Calculated properties

formula & space group & functional & result \\
\hline
Bi₂AlCrO₆ & R3, no. 146 & r²SCAN+U & O c-axis RMS displacement at 298 K 0.078 angstrom; rms displacement of O perpendicular to c at 298 K 0.079 angstrom \\
InGaWO6 & P-31c & r2SCAN meta-GGA & In c-axis RMS displacement at 298 K 0.065 angstrom; rms displacement of In perpendicular to c at 298 K 0.070 angstrom; Ga c-axis RMS displacement at 298 K 0.088 angstrom; rms displacement of Ga perpendicular to c at 298 K 0.064 angstrom; W c-axis RMS displacement at 298 K 0.071 angstrom; rms displacement of W perpendicular to c at 298 K 0.058 angstrom \\
MgZnNiTi₃O₉ & P3, no. 143 & r²SCAN+U & Mg c-axis RMS displacement at 298 K 0.072 angstrom; rms displacement of Mg perpendicular to c at 298 K 0.072 angstrom; Zn c-axis RMS displacement at 298 K 0.082 angstrom; rms displacement of Zn perpendicular to c at 298 K 0.075 angstrom; Ni c-axis RMS displacement at 298 K 0.066 angstrom; rms displacement of Ni perpendicular to c at 298 K 0.065 angstrom \\
Ba₃Mn₂V₄O₁₄F₂ & C2/m, no. 12 & r²SCAN+U & rms vibrational amplitude of F in the a direction at 298 K 0.113 angstrom; u_rms(F) along b at 298 K 0.101 angstrom; F c-axis RMS displacement at 298 K 0.111 angstrom \\
Tl₃BS₃ & P2₁/m, no. 11 & r2SCAN meta-GGA & rms vibrational amplitude of S in the a direction at 298 K 0.197 angstrom; u_rms(S) along b at 298 K 0.164 angstrom; S c-axis RMS displacement at 298 K 0.210 angstrom \\
Zn₂SnSiAs₄ & I4̄2m, no. 121 & r2SCAN meta-GGA & Zn c-axis RMS displacement at 298 K 0.106 angstrom; rms displacement of Zn perpendicular to c at 298 K 0.105 angstrom; Sn c-axis RMS displacement at 298 K 0.097 angstrom; rms displacement of Sn perpendicular to c at 298 K 0.090 angstrom; Si c-axis RMS displacement at 298 K 0.086 angstrom; rms displacement of Si perpendicular to c at 298 K 0.086 angstrom \\
CaAgP & P6̄2m, no. 189 & r2SCAN meta-GGA & Ca c-axis RMS displacement at 298 K 0.089 angstrom; rms displacement of Ca perpendicular to c at 298 K 0.088 angstrom; Ag c-axis RMS displacement at 298 K 0.121 angstrom; rms displacement of Ag perpendicular to c at 298 K 0.105 angstrom; P c-axis RMS displacement at 298 K 0.084 angstrom; rms displacement of P perpendicular to c at 298 K 0.084 angstrom \\
SrSe2 & I4/mcm & r²SCAN+rVV10 & Sr c-axis RMS displacement at 298 K 0.095 angstrom; rms displacement of Sr perpendicular to c at 298 K 0.105 angstrom; Se c-axis RMS displacement at 298 K 0.108 angstrom; rms displacement of Se perpendicular to c at 298 K 0.104 angstrom \\
MgZnNI & Pnma, no. 62 & r2SCAN meta-GGA & rms vibrational amplitude of Mg in the a direction at 298 K 0.097 angstrom; u_rms(Mg) along b at 298 K 0.145 angstrom; Mg c-axis RMS displacement at 298 K 0.110 angstrom; rms vibrational amplitude of Zn in the a direction at 298 K 0.122 angstrom; u_rms(Zn) along b at 298 K 0.096 angstrom; Zn c-axis RMS displacement at 298 K 0.115 angstrom \\
Ba₃LaYS₆ & R3̄c, no. 167 & r²SCAN+rVV10 & S c-axis RMS displacement at 298 K 0.095 angstrom; rms displacement of S perpendicular to c at 298 K 0.105 angstrom \\
BaBiGaO₄ & P2₁/m, no. 11 & r2SCAN meta-GGA & rms vibrational amplitude of Ga in the a direction at 298 K 0.100 angstrom; u_rms(Ga) along b at 298 K 0.107 angstrom; Ga c-axis RMS displacement at 298 K 0.108 angstrom; rms vibrational amplitude of O in the a direction at 298 K 0.138 angstrom; u_rms(O) along b at 298 K 0.156 angstrom; O c-axis RMS displacement at 298 K 0.148 angstrom \\
C₄H₈MnN₂O₆ & C2/c, no. 15 & r²SCAN+U+rVV10 & rms vibrational amplitude of O in the a direction at 298 K 0.199 angstrom; u_rms(O) along b at 298 K 0.145 angstrom; O c-axis RMS displacement at 298 K 0.179 angstrom \\
CuGaAlO₄ & P4₁22, no. 91 & r2SCAN meta-GGA & Cu c-axis RMS displacement at 298 K 0.074 angstrom; rms displacement of Cu perpendicular to c at 298 K 0.062 angstrom; Ga c-axis RMS displacement at 298 K 0.061 angstrom; rms displacement of Ga perpendicular to c at 298 K 0.058 angstrom; Al c-axis RMS displacement at 298 K 0.069 angstrom; rms displacement of Al perpendicular to c at 298 K 0.058 angstrom \\
Ni₂Co(PO₄)₂ & P2₁, no. 4 & r²SCAN+U & rms vibrational amplitude of P in the a direction at 298 K 0.067 angstrom; u_rms(P) along b at 298 K 0.060 angstrom; P c-axis RMS displacement at 298 K 0.064 angstrom; rms vibrational amplitude of O in the a direction at 298 K 0.084 angstrom; u_rms(O) along b at 298 K 0.076 angstrom; O c-axis RMS displacement at 298 K 0.082 angstrom \\
CaSbAsO₆ & P3̄1c, no. 163 & r2SCAN meta-GGA & O c-axis RMS displacement at 298 K 0.083 angstrom; rms displacement of O perpendicular to c at 298 K 0.076 angstrom \\
Cd3(BO3)2 & Pnnm & r2SCAN meta-GGA & rms vibrational amplitude of Cd in the a direction at 298 K 0.087 angstrom; u_rms(Cd) along b at 298 K 0.083 angstrom; Cd c-axis RMS displacement at 298 K 0.102 angstrom; rms vibrational amplitude of B in the a direction at 298 K 0.073 angstrom; u_rms(B) along b at 298 K 0.081 angstrom; B c-axis RMS displacement at 298 K 0.083 angstrom \\
GdBiO₄ & C2/c, no. 15 & r2SCAN meta-GGA & rms vibrational amplitude of O in the a direction at 298 K 0.085 angstrom; u_rms(O) along b at 298 K 0.082 angstrom; O c-axis RMS displacement at 298 K 0.088 angstrom \\
Nd₄N₂Se₃ & C2/c, no. 15 & r2SCAN meta-GGA & rms vibrational amplitude of Nd in the a direction at 298 K 0.081 angstrom; u_rms(Nd) along b at 298 K 0.078 angstrom; Nd c-axis RMS displacement at 298 K 0.089 angstrom; rms vibrational amplitude of N in the a direction at 298 K 0.084 angstrom; u_rms(N) along b at 298 K 0.081 angstrom; N c-axis RMS displacement at 298 K 0.089 angstrom \\
BaBiO2I & Cmcm & r2SCAN meta-GGA & rms vibrational amplitude of O in the a direction at 298 K 0.098 angstrom; u_rms(O) along b at 298 K 0.133 angstrom; O c-axis RMS displacement at 298 K 0.096 angstrom; rms vibrational amplitude of I in the a direction at 298 K 0.133 angstrom; u_rms(I) along b at 298 K 0.142 angstrom; I c-axis RMS displacement at 298 K 0.120 angstrom \\
Zn₂Sn₃O₈ & C2/m, no. 12 & r2SCAN meta-GGA & rms vibrational amplitude of Zn in the a direction at 298 K 0.078 angstrom; u_rms(Zn) along b at 298 K 0.080 angstrom; Zn c-axis RMS displacement at 298 K 0.079 angstrom; rms vibrational amplitude of Sn in the a direction at 298 K 0.080 angstrom; u_rms(Sn) along b at 298 K 0.059 angstrom; Sn c-axis RMS displacement at 298 K 0.056 angstrom \\
CaPdP₂O₇ & Imma, no. 74 & r2SCAN meta-GGA & rms vibrational amplitude of Ca in the a direction at 298 K 0.110 angstrom; u_rms(Ca) along b at 298 K 0.092 angstrom; Ca c-axis RMS displacement at 298 K 0.083 angstrom; rms vibrational amplitude of Pd in the a direction at 298 K 0.076 angstrom; u_rms(Pd) along b at 298 K 0.077 angstrom; Pd c-axis RMS displacement at 298 K 0.076 angstrom \\
HfSnO₄ & I4₁md, no. 109 & r2SCAN meta-GGA & Hf c-axis RMS displacement at 298 K 0.052 angstrom; rms displacement of Hf perpendicular to c at 298 K 0.064 angstrom; Sn c-axis RMS displacement at 298 K 0.049 angstrom; rms displacement of Sn perpendicular to c at 298 K 0.058 angstrom; O c-axis RMS displacement at 298 K 0.065 angstrom; rms displacement of O perpendicular to c at 298 K 0.078 angstrom \\
SrMnSi₂O₆ & C2/c, no. 15 & r²SCAN+U & rms vibrational amplitude of Si in the a direction at 298 K 0.063 angstrom; u_rms(Si) along b at 298 K 0.070 angstrom; Si c-axis RMS displacement at 298 K 0.062 angstrom; rms vibrational amplitude of O in the a direction at 298 K 0.087 angstrom; u_rms(O) along b at 298 K 0.087 angstrom; O c-axis RMS displacement at 298 K 0.082 angstrom \\
KYW₂O₈ & C2/c, no. 15 & r2SCAN meta-GGA & rms vibrational amplitude of W in the a direction at 298 K 0.068 angstrom; u_rms(W) along b at 298 K 0.066 angstrom; W c-axis RMS displacement at 298 K 0.066 angstrom; rms vibrational amplitude of O in the a direction at 298 K 0.094 angstrom; u_rms(O) along b at 298 K 0.090 angstrom; O c-axis RMS displacement at 298 K 0.091 angstrom \\
B19 VPt & Pmma, no. 51 & r2SCAN meta-GGA & rms vibrational amplitude of V in the a direction at 298 K 0.060 angstrom; u_rms(V) along b at 298 K 0.069 angstrom; V c-axis RMS displacement at 298 K 0.059 angstrom; rms vibrational amplitude of Pt in the a direction at 298 K 0.059 angstrom; u_rms(Pt) along b at 298 K 0.052 angstrom; Pt c-axis RMS displacement at 298 K 0.058 angstrom \\
Ba₂Ho(BO₃)₂Cl & P2₁/m, no. 11 & r2SCAN meta-GGA & rms vibrational amplitude of Ba in the a direction at 298 K 0.094 angstrom; u_rms(Ba) along b at 298 K 0.098 angstrom; Ba c-axis RMS displacement at 298 K 0.100 angstrom; rms vibrational amplitude of Ho in the a direction at 298 K 0.067 angstrom; u_rms(Ho) along b at 298 K 0.065 angstrom; Ho c-axis RMS displacement at 298 K 0.081 angstrom \\
CuMg2V2O8 & P21/c & r2SCAN meta-GGA & rms vibrational amplitude of Cu in the a direction at 298 K 0.075 angstrom; u_rms(Cu) along b at 298 K 0.062 angstrom; Cu c-axis RMS displacement at 298 K 0.081 angstrom; rms vibrational amplitude of Mg in the a direction at 298 K 0.076 angstrom; u_rms(Mg) along b at 298 K 0.078 angstrom; Mg c-axis RMS displacement at 298 K 0.073 angstrom \\
cryolite-type Na₃CrF₆ & - & r²SCAN+U & rms vibrational amplitude of F in the a direction at 298 K 0.126 angstrom; u_rms(F) along b at 298 K 0.122 angstrom; F c-axis RMS displacement at 298 K 0.132 angstrom \\
ZrFeP & Pnma, no. 62 & r2SCAN meta-GGA & rms vibrational amplitude of P in the a direction at 298 K 0.063 angstrom; u_rms(P) along b at 298 K 0.061 angstrom; P c-axis RMS displacement at 298 K 0.073 angstrom \\
Na2PdH4 & I4/mmm & r2SCAN meta-GGA & Na c-axis RMS displacement at 298 K 0.141 angstrom; rms displacement of Na perpendicular to c at 298 K 0.154 angstrom; Pd c-axis RMS displacement at 298 K 0.121 angstrom; rms displacement of Pd perpendicular to c at 298 K 0.121 angstrom; H c-axis RMS displacement at 298 K 0.226 angstrom; rms displacement of H perpendicular to c at 298 K 0.177 angstrom \\
SrBiCuOSe₂ & P2₁/m, no. 11 & r2SCAN meta-GGA & rms vibrational amplitude of Sr in the a direction at 298 K 0.101 angstrom; u_rms(Sr) along b at 298 K 0.093 angstrom; Sr c-axis RMS displacement at 298 K 0.109 angstrom; rms vibrational amplitude of Bi in the a direction at 298 K 0.115 angstrom; u_rms(Bi) along b at 298 K 0.101 angstrom; Bi c-axis RMS displacement at 298 K 0.109 angstrom \\
Rb6OBr4 & R-3c & r²SCAN+rVV10 & Rb c-axis RMS displacement at 298 K 0.157 angstrom; rms displacement of Rb perpendicular to c at 298 K 0.165 angstrom; O c-axis RMS displacement at 298 K 0.133 angstrom; rms displacement of O perpendicular to c at 298 K 0.145 angstrom; Br c-axis RMS displacement at 298 K 0.165 angstrom; rms displacement of Br perpendicular to c at 298 K 0.182 angstrom \\